Calculated properties

| compound | space group | system | theory | result |
|---|---|---|---|---|
| film of orthorhombic CaTiO₃(001) on cubic BP(110) | - | - | r2SCAN+rVV10 with HSE06 band edges | hole barrier from the film into the substrate -3.37 eV; electron barrier from the substrate into the film -1.39 eV |
| MgBe₂Te₃ | Cc, no. 9 | - | PBEsol+D3(BJ) | me* 0.36 m0 |
| Na₂PuF₆ | Immm, no. 71 | - | r2SCAN+U | magnetization M 0.00 Bohr magnetons per atom |
| Na2S5 | Pnma | at 300 K | r²SCAN | cutoff frequency for 50% of the phonon heat transport 40 cm^-1; cutoff frequency for 90% of the phonon heat transport 88 cm^-1 |
| Ba₂Mg₄ZnGa₃ | P-4m2, no. 115 | - | r²SCAN | Ba-5d N(EF) per eV per Ba atom 1.12; Zn-3d N(EF) per eV per Zn atom 0.005; Ga-4s N(EF) per eV per Ga atom 0.034; Ga-4p N(EF) per eV per Ga atom 0.97 |
| FeNi₄Pt | C2/m, no. 12 | - | r²SCAN | Fe-3d N(EF) per eV per Fe atom 0.29; Ni-3d N(EF) per eV per Ni atom 0.60; Pt-5d N(EF) per eV per Pt atom 0.29 |
| La3MnAl3Sn2 | P-62m | - | r²SCAN | shear modulus 41.2 GPa; modulus of elasticity in tension 102 GPa; negative ratio of transverse to axial strain 0.23; density 5.81 g/cm3; K 62.9 GPa; universal anisotropy factor AU 0.91 |
| CuPd₂F₁₁ | Ibam, no. 72 | - | r2SCAN+rVV10 | on-site magnetic moment m_Cu 0.57 μB; on-site magnetic moment m_Pd -0.13 μB |